{"formula": "Zr₄AlIn", "sg": "Pm, #6", "xc": "PBEsol", "conventional cell volume [Å³]": 124.9, "number of atoms in the cell": 6, "volume per atom [Å³]": 20.82}
{"formula": "ThPb", "sg": "P2₁3, #198", "xc": "PBE", "conventional cell volume (8 atoms) [Å³]": 252.6}